Q: What does HSE06 give for FeSn(PO4)2 (P21/m)?
A: The max. abs. magnetic moment per Fe atom (within atomic spheres) is 3.40 Bohr magnetons.

Task: estimate the r2SCAN + SOC result for holes in orthorhombic AgCuS (silver copper sulfide) (No. 63) (remark: The undoped crystal's own electrons and holes change the coefficient by 10 μV/K or more up to 10¹⁹ per cm³ at 600 K and up to 10²⁰ at 900 K, and the second set's often at heavier doping and lower temperature too. Those values, of which some even have their sign reversed, hang on the gap, and on giving electrons and holes the same relaxation time. r2SCAN usually makes a gap too narrow. HSE06 gives these bands a gap of 1.03 eV).
Answer: maximum S²σ/τ at 300 K for abs(S) ≥ 100 μV/K 4.9 ×10¹⁰ W/(m K² s)

Q: What does r2SCAN+DMFT at 600 K give for cubic Nb₄Sr₃O₁₂ (No. 204)?
A: The DMFT magnetic-ion character of the band-edge states (lesser of the two edge values, 0 if there is no gap or a broad band defines it) is 0.00 %.

Q: What does r2SCAN+D4 give for monoclinic ZnGeS₃ (No. 8)?
A: The theoretical density is 3.67 g cm⁻³ and the energy above the convex hull of competing phases is 71 meV per atom.

Q: What does r2SCAN+rVV10 give for Sb₁₁Te₆₉Se₁₁S₉ glass (remark: a learned potential made the glass; its conductivities tend to be high)?
A: The Cahill-Pohl minimum thermal conductivity at 300 K is 0.24 W/mK, the high-temperature minimum thermal conductivity (Cahill model) is 0.24 W/mK, the longitudinal speed of sound is 2.23 km s⁻¹ and the transverse elastic wave velocity is 1.16 km s⁻¹.

Task: estimate the r2SCAN+rVV10 result for a film of InTe(111) on Pd₃S(001).
Answer: work of separation 2.11 J/m², minimum distance across the interface d_min 2.59 Å and contact potential difference Φ(InTe) − Φ(Pd₃S) -0.767 eV

Q: What does r2SCAN with HSE06 band edges give for the AlN(0001)/CoSi interface (remark: this method failed its lab check)?
A: The Φ_Bn is 2.51 eV and the Φ_Bp is 3.10 eV.

Task: estimate the r2SCAN shifted to the HSE06 gap result for monoclinic AgTiO₅As (No. 15).
Answer: refractive index along a* (λ = 589 nm) 2.06, real part of the refractive index for E ∥ b at 589 nm 2.10 and real part of the refractive index for E ∥ c at 589 nm 2.38

Q: What does r²SCAN give for tetragonal Ir₆RuTi (No. 123)?
A: The N(E_F) is 0.79 per eV per atom.

Q: What does Boltzmann equation in r2SCAN give for zincblende calcium telluride (temperature: 300)?
A: The directionally averaged lattice thermal conductivity κ_L at 300 K from the r2SCAN phonon BTE is 3.90 W/mK, the κ_lat along the lowest-conductivity axis (T = 300 K, BTE, r²SCAN) is 3.90 W/mK, the κ_L anisotropy (max/min) at 300 K from the r²SCAN phonon BTE is 1.00, the mean relative spectral width of the phonon modes at 300 K from Boltzmann transport theory at the r²SCAN level is 1.58 % and the coherence fraction κ_C/(κ_P + κ_C) at 300 K from r2SCAN BTE calculations is 1.44 %.

Q: What does r²SCAN give for Cs3NpO4(OH)2·3H2O (C2/c)?
A: The vibrational Helmholtz free energy at 50 K is 148 meV per atom, the vibrational Helmholtz free energy at 100 K is 145 meV per atom, the vibrational Helmholtz free energy at 200 K is 132 meV per atom, the vibrational Helmholtz free energy at 298 K is 112 meV per atom, the vibrational Helmholtz free energy at 600 K is 22 meV per atom and the vibrational Helmholtz free energy at 1000 K is -143 meV per atom.

Task: estimate the r2SCAN+rVV10 result for rhombohedral antimony telluride (No. 166).
Answer: average QTAIM atomic volume of Sb 25.7 Å^3 and average QTAIM atomic volume of Te 37.6 Å^3

Q: What does mTASK give for tetragonal MnRb₃H₅ (No. 140) (remark: not the ground state)?
A: The highest spin magnetic moment among all atomic sites is 4.553 Bohr magnetons.

Q: What does LDA give for a 2D sheet of AgF (silver fluoride)?
A: The formation energy is -0.87 eV/atom.

Q: What does r²SCAN give for YCo4Al8 (I4/mmm)?
A: The ⟨q_Bader⟩(Y) is 1.54 e, the ⟨q_Bader⟩(Co) is -2.34 e and the ⟨q_Bader⟩(Al) is 0.97 e.

Task: estimate the r2SCAN with HSE06 band edges result for a missing Mg atom in monoclinic CdMgO₂ (No. 8) (site 2a at 0 0 0, in the growth that favours it most) (remark: further charges may be stable).
Answer: formation energy with the Fermi level at midgap 4.23 eV

Task: estimate the r²SCAN result for tetragonal ZnPt₅As (No. 123).
Answer: unscreened plasma frequency 4.4 eV, RMS Fermi speed 0.50 ×10⁶ m/s, electronic density of states N(E_F) for both spin directions 0.45 per eV per atom, λ_ep 0.39, electron–phonon transport coupling constant λ_tr 0.41 and median phonon energy weighted by α_tr²F(ω)/ω 9.2 meV

Q: What does r2SCAN with HSE06 band edges give for Na vacancy in NaPbB5O9 (P21/c) (remark: further charges may be stable)?
A: The no. of unpaired electrons for defect charge 0 is 1 and the no. of unpaired electrons for defect charge -1 is 0.00.

Q: What does r2SCAN+rVV10 give for hexagonal Cr₂Te₂Se (No. 194)?
A: The net magnetization is 0.00 μB/atom.

Task: estimate the HSE06 + SOC result for Ba2InSbS5 (Cmc21).
Answer: thermopower S (undoped, T = 900 K) -194 μV K⁻¹

Q: What does r²SCAN give for monoclinic AlGa₃N₃As (No. 6) (+1.2% biaxial strain in the (001) plane)?
A: The mean atomic volume is 13.7 Å³/atom.

Q: What does r²SCAN give for hexagonal Rh₃Mg₂Si (No. 194)?
A: The calculated energy gap is 0.00 eV.

Q: What does r²SCAN give for hexagonal In₃YLa₅ (No. 193)?
A: The La 5d PDOS per atom integrated over occupied states is 2.2, the centre of gravity of the occupied La 5d states with respect to the Fermi energy is -1.29 eV, the La 4f PDOS per atom integrated over occupied states is 0.1, the centre of gravity of the occupied La 4f states with respect to the Fermi energy is -0.83 eV, the Y 4d PDOS per atom integrated over occupied states is 1.7 and the centre of gravity of the occupied Y 4d states with respect to the Fermi energy is -1.48 eV.

Task: estimate the WC result for Hf substituting for Zr in YZrN2 (R-3m) (1 in 7).
Answer: near-Fermi-level density of states (DOS, window half-width ≈ 0.4 eV) 0.222 states/eV per atom